Computed values

Q: What does r2SCAN meta-GGA give for AcNiZn (Pnma, #62)?
A: The cell volume V is 260.9 Å³, the number of atoms in the cell is 12 and the volume per atom is 21.74 Å³.

Q: What does DFT (PBE) give for Pt2LiAg3H4 (C2, #5)?
A: The unit cell volume is 236.1 Å³ and the number of atoms in the cell is 20.

Task: estimate the r2SCAN meta-GGA result for AgV2O6 (C2/c, #15).
Answer: unit-cell volume (36 atoms) 536.4 Å³

Q: What does r2SCANh give for RbHf6(CN2)2F21 (Fmm2, #42)?
A: The unit cell volume (Z = 4) is 2392 Å³ and the volume per atom is 17.59 Å³.

Q: What does OFR2 give for TlPd5As (P4/mmm, #123)?
A: The unit cell volume (7 atoms) is 113.7 Å³ and the volume per atom is 16.24 Å³.

Q: What does r2SCAN meta-GGA give for LaSbP2 (Cm, #8)?
A: The unit cell volume is 198.0 Å³ and the number of formula units Z is 2.

Task: estimate the revTPSS result for CsCl-type RuAl.
Answer: volume of the conventional unit cell 26.48 Å³ and number of formula units Z 1

Task: estimate the r2SCAN meta-GGA result for C11b MoGe2.
Answer: unit-cell volume (Z = 2) 90.29 Å³

Task: estimate the PET-OMat-S (machine-learned potential) result for Pu4BiP3 (Pm-3m, #221).
Answer: volume of the conventional unit cell 203.8 Å³ and number of formula units Z 1

Task: estimate the DFT (PBE) result for NbZr2O6 (P-3m1, #164).
Answer: unit cell volume (9 atoms) 98.28 Å³

Q: What does r2SCAN meta-GGA give for CoGe7 (P-43m, #215)?
A: The conventional cell volume is 175.8 Å³ and the number of atoms in the cell is 8.

Q: What does HSE06 hybrid DFT give for ferroelectric orthorhombic HfO2?
A: The conventional cell volume (12 atoms) is 133.6 Å³.

Q: What does DFT (PBEsol) give for PtAg3 (Pm-3m, #221)?
A: The cell volume (Z = 1) is 64.48 Å³.

Task: estimate the DFT (PBEsol) result for ScAlN2 (R-3m, #166).
Answer: conventional cell volume (hexagonal axes, 12 atoms) 117.1 Å³

Task: estimate the DFT (PBEsol) result for Mg3Zn3P4 (P-43m).
Answer: volume of the conventional unit cell 191.4 Å³ and number of formula units Z 1

Q: What does r2SCAN meta-GGA give for Cs2SnF6 (P-3m1, #164)?
A: The unit cell volume is 173.3 Å³ and the number of atoms in the cell is 9.